According to r2SCAN, La3In2Ge [#164] has a ρλ along the worst axis of 28.9 ×10⁻¹⁶ Ω m².

At the HSE06 level, I-42d AgInS2(101) on I-42d CdSnP2(101), fit 2 (remark: this method missed its lab check) shows a hole barrier from AgInS2 into CdSnP2 of -0.49 eV and an electron barrier from CdSnP2 into AgInS2 of -0.24 eV.

At the r2SCAN+U level, TlCu2F4 [#15] shows a distance to the convex hull of 98 meV per atom, a crystal density of 6.53 g/cm^3 and a formation energy with SOC of -1.660 eV atom⁻¹.

At the HSE06 level, Mn4SbSe8 [#166] shows a theoretical bandgap Eg for a single spin orientation of 1.70 eV.

According to r2SCAN, CaZn3F8 [#8] has a theoretical E_gap of 4.6 eV.

At the HSE06 level, TaNb5N6 [#174] shows a G_Hill of 197.5 GPa, a VRH Young's modulus of 491.7 GPa, a maximum phonon frequency at Γ (simulation cell) of 694.0 cm^-1, a mixing energy relative to TaN and NbN in the P-62m structure of -3.486 meV per atom, a polycrystalline Poisson's ratio ν (Hill average) of 0.245 and a polycrystalline P-wave velocity of 8.070 km s⁻¹.

At the r2SCAN level, HoFe2Si2 [#139] shows a reflectance at a wavelength of 450 nm of 39 %, a reflectance at a wavelength of 550 nm of 46 %, a reflectance at a wavelength of 633 nm of 47 % and a reflectance at a wavelength of 650 nm of 47 %.

At the r2SCAN+rVV10 level, tetragonal AgGaSe2 (101)/tetragonal Ba2HfS4 (110) shows a work of separation of 0.629 J m⁻², a d_min (film–substrate) of 2.28 Å and an interface dipole potential of 0.627 eV.